* monoclinic intermetallic MnRu2 [C2/m, No. 12]: r2SCAN meta-GGA (remark: metallic, and in good metals electrons carry most of the heat) B/G 1.66, compressional wave velocity 5.97 km/s, transverse elastic wave velocity vt 3.45 km/s, average elastic wave velocity vm 3.83 km/s, Debye temperature 479 K, κL,min 1.3 W/mK
* Y2Pt3AuSi4 [P-4m2]: r2SCAN meta-GGA (remark: metallic, and in good metals electrons carry most of the heat) B/G 2.92, compressional wave velocity 4.78 km/s, transverse elastic wave velocity vt 2.32 km/s, average elastic wave velocity vm 2.60 km/s, Debye temperature 299 K, κL,min 0.78 W/mK
* monoclinic Ge2V2O7 [C2/c, No. 15]: r2SCAN+U B/G 2.27, compressional wave velocity 6.12 km/s, transverse elastic wave velocity vt 3.22 km/s, average elastic wave velocity vm 3.61 km/s, Debye temperature 460 K, κL,min 1.3 W/mK
* monoclinic manganese vanadium telluride MnV2Te6 [C2/m, No. 12]: r2SCAN+rVV10 (remark: metallic, and in good metals electrons carry most of the heat) B/G 2.00, compressional wave velocity 2.99 km/s, transverse elastic wave velocity vt 1.64 km/s, average elastic wave velocity vm 1.83 km/s, Debye temperature 183 K, κL,min 0.40 W/mK
* tetragonal intermetallic NiPt4Cu3 [I4/mmm, No. 139]: r2SCAN meta-GGA (remark: metallic, and in good metals electrons carry most of the heat) B/G 3.05, compressional wave velocity 4.45 km/s, transverse elastic wave velocity vt 2.12 km/s, average elastic wave velocity vm 2.39 km/s, Debye temperature 299 K, κL,min 0.86 W/mK
* monoclinic palladium gold antimonide PdAu2Sb4 [C2/m, No. 12]: r2SCAN meta-GGA (remark: metallic, and in good metals electrons carry most of the heat) B/G 3.62, compressional wave velocity 3.40 km/s, transverse elastic wave velocity vt 1.53 km/s, average elastic wave velocity vm 1.72 km/s, Debye temperature 179 K, κL,min 0.44 W/mK
* Ba3MgNb2O9 [P-3m1]: r2SCAN meta-GGA B/G 1.62, compressional wave velocity 6.47 km/s, transverse elastic wave velocity vt 3.77 km/s, average elastic wave velocity vm 4.18 km/s, Debye temperature 520 K, κL,min 1.4 W/mK
* hexagonal intermetallic SrMgCu [P-62m, No. 189]: r2SCAN meta-GGA (remark: metallic, and in good metals electrons carry most of the heat) B/G 2.60, compressional wave velocity 3.73 km/s, transverse elastic wave velocity vt 1.88 km/s, average elastic wave velocity vm 2.11 km/s, Debye temperature 213 K, κL,min 0.48 W/mK